Computed values

compound & symmetry & system & functional & remark & result \\
\hline
tetragonal WFe₅Al₂ & I4/mmm, #139 & - & r2SCAN & - & states at the Fermi level per eV per atom of its element (W 5d) 0.49; states at the Fermi level per eV per atom of its element (Fe 3d) 0.73; states at the Fermi level per eV per atom of its element (Al 3p) 0.17 \\
monoclinic Ni₇PdAl₄ & Pm, #6 & - & PBEsol & - & calculated band gap 0.0 eV \\
YTiRuAg & P4mm & - & PBEsol & - & elastic constant C13 95.77 GPa; elastic constant C33 154.0 GPa; elastic constant C44 41.25 GPa; Drude plasma energy (mean over directions) 4.000 eV; Drude plasma energy (in the basal plane) 4.160 eV; resistivity times mean free path, ρλ (mean over directions) 11.12 10⁻¹⁶ Ω m² \\
triclinic SrCuAgGeS₃Se & P1, #1 & at a pressure of 8 GPa & r2SCAN & without LO-TO splitting & highest zone-center phonon frequency 430 cm-1 \\